Calculated properties

Formula	Method	Remark	Hole barrier [eV]
Ru₃Rh/a-ZrO₂ interface	r2SCAN with HSE06 band edges	a learned potential made the glass; doubtful	3.433
Al on amorphous ZrO2	r2SCAN with HSE06 band edges	a learned potential made the glass; doubtful	4.287
crystalline TiWN2 on amorphous HfO2 with 7 O/nm² between them	r2SCAN with HSE06 band edges	a learned potential made the glass; doubtful	2.898
crystalline VN on amorphous HfO2 with 7 O/nm² between them	r2SCAN with HSE06 band edges	a learned potential made the glass; doubtful	3.846
amorphous Ti0.7Al0.3O1.13N0.48 on GaN	r2SCAN with hybrid band edges	a learned potential made the glass	0.048
W₃Co/a-HfO₂ interface	r2SCAN with HSE06 band edges	a learned potential made the glass; doubtful	3.954
GaN with an a-SiO₀.₈N₀.₈ overlayer	r2SCAN with hybrid band edges	a learned potential made the glass	0.0600
GaN with an a-Sc₀.₉Y₀.₁O₁.₅ overlayer	r2SCAN with hybrid band edges	a learned potential made the glass	1.163
Cd3Co on amorphous HfO2	r2SCAN with HSE06 band edges	a learned potential made the glass; doubtful	3.965
4H-SiC with an a-Hf₀.₇Sc₀.₃O₁.₈₅ overlayer	r2SCAN with hybrid band edges	a learned potential made the glass	2.206
GaN with an a-Si₀.₇Tm₀.₃O₁.₈₅ overlayer	r2SCAN with hybrid band edges	a learned potential made the glass; 4f levels left out	1.577
largely disordered LaPt on amorphous Al2O3 with 2 O/nm² between them	r2SCAN with HSE06 band edges	a learned potential made the glass; doubtful	4.916